First-principles data

Al2In4Y3 (C2/m) by PET-OMat-S (machine-learned potential) -> unit cell volume 431.3 Å³, number of formula units Z 2
In2Hf2O7 (C2/m) by MACE-MPA-0 (machine-learned potential) -> volume of the unit cell (22 atoms) 343.4 Å³
Mg2Hg3Te5 (Imm2) by SevenNet-l3i5 (machine-learned potential) -> unit cell volume 722.6 Å³, number of formula units Z 2
alpha-quartz GeO2 (P3221) by DFT-PBEsol -> volume of the unit cell (Z = 3) 122.6 Å³